Computed values

compound & symmetry & method & remark & result \\
\hline
Nb$_{3}$CrB$_{7}$ & #63 & DFT-r2SCAN & - & unit cell volume 405.2 Å³; number of atoms in the cell 44 \\
Na$_{10}$CaPdSc$_{6}$O$_{16}$ & #12 & DFT-r2SCAN & - & cell volume 834.4 Å³; number of atoms in the cell 68 \\
Ni$_{3}$Rh$_{8}$ & #12 & DFT-r2SCAN & - & volume of the unit cell (Z = 2) 287.1 Å³; volume per atom 13.05 Å³ \\
half-Heusler HoPtBi & - & DFT-PBEsol & not the ground state & cell volume V 295.9 Å³; number of atoms in the cell 12; volume per atom 24.66 Å³ \\
TaSbO$_{5}$ & #10 & MS2 & - & unit cell volume 171.1 Å³; number of formula units Z 2 \\
HfTiNbSnB$_{5}$ & #187 & DFT-r2SCAN & - & cell volume 202.3 Å³; number of atoms in the cell 18; volume per atom 11.24 Å³ \\
AgAsSe & Pnma & PET-OMAD-S (machine-learned potential) & - & cell volume (Z = 4) 299.5 Å³ \\
Ta2NbSi2 & P4/mbm & MS-B86bl & - & unit cell volume 156.8 Å³; number of formula units Z 2; volume per atom 15.68 Å³ \\
Nb$_{2}$FePt$_{9}$ & #123 & DFT-r2SCAN & - & volume of the unit cell 184.6 Å³; number of formula units Z 1 \\
KNaPH & P3m1 & HISS & - & unit cell volume 92.44 Å³; number of formula units Z 1 \\
Sr4Cu2Fe3O8Se2 & I4/mmm & DFT-r2SCAN & - & volume of the unit cell (Z = 2) 550.2 Å³; volume per atom 14.48 Å³ \\
Y$_{3}$PtAu$_{2}$In$_{3}$ & #189 & DFT-PBEsol & - & unit cell volume (Z = 1) 196.0 Å³ \\
Cr$_{2}$SbTe$_{6}$ & #162 & DFT-PBEsol & not the ground state & unit cell volume 239.8 Å³; number of formula units Z 1 \\
AlGa2N3 & P-3m1 & DFT-PBE & - & conventional cell volume 55.85 Å³; number of atoms in the cell 6; volume per atom 9.309 Å³ \\
ZnGa2SiS6 & Pna21 & r²SCAN+rVV10 & - & unit cell volume (40 atoms) 839.2 Å³; volume per atom 20.98 Å³ \\
LiAl3 & P63/mmc & DFT-PBEsol & - & unit cell volume (8 atoms) 128.4 Å³ \\